Simulation summary

## AgCuTiSe3 [P21/m]
DFT (r2SCAN) results
calculated band gap: 0.25 eV

## Hf₅Ru₈In₅ [Cmmm]
DFT (r2SCAN) results
magnetic moment per atom: 0.00 Bohr magnetons per atom

## Pr₂NpO₆ [Pnnm]
DFT (r2SCAN) results
density of states effective mass for electrons: 7.2 mₑ
effective density of states for electrons at T = 300 K: 4.8e+20 cm⁻³
splitting between the lowest CB and the next like-spin CB: 0.00 eV
energy distance to the bottom of the conduction band of opposite spin: 0.06 eV
hole DOS effective mass: 21 mₑ
NV (300 K): 2.3e+21 cm⁻³

## ZnV2O4 [I41/a], neutral O vacancy, O-rich
r2SCAN+U results
E_f: 5.53 eV

## MgRu₃Sb₃ [Pm]
r2SCAN+rVV10 results
atomic volume: 17.9 Å³ per atom

## Ca₂Au₂Ge [C2/c]
DFT (r2SCAN) results
⟨q_Bader⟩(Ca): 1.40 e
⟨q_Bader⟩(Au): -1.06 e
⟨q_Bader⟩(Ge): -0.69 e

## AgZn3GaS5 [P1], Li on Zn's site, site 1a at 0.01 0.79 0.41
r2SCAN with HSE06 band edges results
remark: further charges may be stable
(1-/0) thermodynamic transition level above the valence band edge: 0.38 eV
(1-/0) thermodynamic transition level below the conduction band edge: 2.48 eV

## alpha-platinum(IV) oxide [P6₃mc]
r2SCAN+rVV10 results
atomic volume: 11.6 Å³ per atom

## ZrSnSeS₃ [Pmn2₁]
r2SCAN+rVV10 results
hydrostatic pressure coefficient of the energy gap: -136 meV/GPa
calculated volumetric deformation potential of the energy gap: 3.44 eV
calculated logarithmic volume derivative of the minimum direct bandgap: 3.72 eV
bulk modulus B: 25.4 GPa

## InP3 [R-3m], (01-12) surface, ending in 2 P over P
DFT (r2SCAN) results
tensile surface stress τ averaged over in-plane directions: 0.6 N/m

## Ta₂TiSnS₈ [P1̄]
rev-vdW-DF2 results
atomic volume: 20.9 Å³ per atom

## Mg₅IrPd₄ [P4/mmm], Pt_Ir, 1 in 4
DFT-PBEsol results
substitutional energy: -1.25 eV